First-principles data

Calculations on the YCu4Au (100) surface (space group No. 216) (terminated by 2 Cu over Au) with r2SCAN yield a WF of 4.2 eV.

Calculations on the PdCu3 (100) surface (space group No. 139) (9.2 Å slab) with PBEsol yield a WF of 4.9 eV.

With r2SCAN+rVV10, we obtain for the CuCdZnTe3 (001) surface (space group No. 12) a WF of 6.1 eV.

Calculations on the AgAu3Sn (001) surface (space group No. 15) (9.7 Å slab) with HSE06 (remark: doubtful: the cells may differ in a second way, such as a distortion that only some of them made, so their differences needn't come from the stated change) yield a WF of 4.7 eV.

Calculations on the VMo4Si3 (210) surface (space group No. 140) with r2SCAN yield a WF of 4.5 eV.

Calculations on the Sr2Ru2GeSi (001) surface (space group No. 99) (terminated by Sr over Ge) with r2SCAN yield a WF of 2.5 eV.

With r2SCAN, we obtain for the YFe4Si (001) surface (space group No. 65) (terminated by YFe2 over Fe2Si) a WF of 4.2 eV.

Calculations on the SmRh2Ge2 (100) surface (space group No. 139) (4.1 Å slab) with PBEsol yield a WF of 4.2 eV.

Calculations on the Fe3B2 (201) surface (space group No. 127) with r2SCAN yield a WF of 5.0 eV.

Calculations on the Pd5Se (010) surface (space group No. 12) (terminated by Pd5Se over Pd5Se) with r2SCAN yield a WF of 5.0 eV.

Calculations on a sheet of PbSnSe2 (double layer, 180° relative rotation, Pb over a deeper Se site) with HISS (remark: doubtful) yield a WF of 5.7 eV.

Calculations on the Ge4C (11-20) surface (space group No. 166) (7.4 Å slab) with PBEsol yield a WF of 4.6 eV.

Calculations on the Ba2RhPd (10-10) surface (space group No. 164) with r2SCAN yield a WF of 1.6 eV.

With r2SCAN+rVV10, we obtain for the AgCl2 (101) surface (space group No. 141) a WF of 7.0 eV.

Calculations on the (10-10) surface of ScPtIn (space group P-62m) (ending in half a plane of ScPtIn over In) with r2SCAN yield a WF of 4.0 eV.

Calculations on the VNi4P16 (001) surface (space group No. 15) (terminated by V over P) with r2SCAN yield a WF of 3.9 eV.

With vdW-DF-cx, we obtain for a (100) film of MgLa2Ga2 (thickness ≈ 8 Å, indices referred to the ordered cell) a WF of 3.1 eV.

Calculations on the Sc2Fe3Al (11-20) surface (space group No. 194) with r2SCAN yield a WF of 3.8 eV.

Calculations on the UCuGa (10-10) surface (space group No. 194) (terminated by CuGa over 2 U) with r2SCAN yield a WF of 4.7 eV.

With r2SCAN, we obtain for the Ba2Pd4In3Sn (101) surface (space group No. 115) (terminated by Ba over PdSn) a WF of 2.7 eV.

With r2SCAN+rVV10, we obtain for the Fe3CoNi6 (010) surface (space group No. 11) (8.0 Å slab) a WF of 5.0 eV.

With r2SCAN, we obtain for the (201) surface of BaPdGa6 (space group P4/mmm) a WF of 3.4 eV.

Calculations on the Mg6In2Ga (10-10) surface (space group No. 189) (6.9 Å slab) with PBEsol yield a WF of 4.0 eV.

With r2SCAN, we obtain for the Co5Al4Ge (001) surface (space group No. 123) (terminated by half a layer of Ge over Co) a WF of 4.7 eV.